DFT results

crystal & space group & case & method & result \\
\hline
ZnAs (zinc monoarsenide) & Pbca, no. 61 & - & HSE06+SOC & intrinsic electron or hole concentration at 600 K 6.9e+15 cm^-3; intrinsic electron or hole concentration at 900 K 2.5e+17 cm^-3 \\
Ca3Fe2Ge4 & C2/m, no. 12 & - & DFT-r2SCAN & plasma frequency 2.33 eV; rms band velocity at the Fermi level 3.56 ×10⁵ m/s; ρ0 × λ 33.7 ×10⁻¹⁶ Ω m²; ωp,min 1.42 eV; highest plasma frequency ωp in any direction 3.03 eV; product of resistivity and electron mean free path along the most favourable axis 19.3 ×10⁻¹⁶ Ω m² \\
TaO(AsO4) & P4/n, no. 85 & for T = 300 K & DFT-r2SCAN & 50% quantile of the κL-weighted phonon frequency distribution for a 100 nm grain size 93 1/cm; 90% quantile of the κL-weighted phonon frequency distribution for a 100 nm grain size 306 1/cm \\
CoMnSe2 & P-4m2, no. 115 & - & DFT-HSE06 & computed Eg 1.2 eV \\
KLiBeF4 & P6_3, no. 173 & - & r²SCAN+SOC & bandgap (r2SCAN, SOC included) 7.80 eV \\
AuSn2Te & R-3m, no. 166 & - & r²SCAN+rVV10 & average net Bader charge per Au atom -0.85 e; average net Bader charge per Sn atom 0.69 e; average net Bader charge per Te atom -0.54 e \\
Ba3FeO4 & R-3c, no. 167 & - & r²SCAN+U & hull distance 0.0 meV/atom; mass density 5.86 g cm⁻³ \\
CuTi2O5 & C2/c & - & DFT-r2SCAN & stiffness matrix element C46 12.9 GPa \\
LaRuPN & P4/nmm, no. 129 & - & DFT-r2SCAN & phosphorus 3p occupation number per atom 2.9; barycentre of the filled part of the P 3p band referenced to the Fermi energy -5.66 eV; nitrogen 2p occupation number per atom 4.0; barycentre of the filled part of the N 2p band referenced to the Fermi energy -4.24 eV \\
BaZrIr & P4/nmm, no. 129 & - & optB88-vdW & volume 28 A^3/atom \\
Ba4CuO4 & P4/nmm, no. 129 & - & DFT-r2SCAN & mass density 6.03 g cm⁻³; energy above the convex hull of competing phases 138 meV/atom; E_coh 4.92 eV per atom; electronic DOS g(EF) 0.08 per eV per atom \\
Nd3WO6(BO3) & P6_3, no. 173 & - & DFT-r2SCAN & volume 13 A^3/atom \\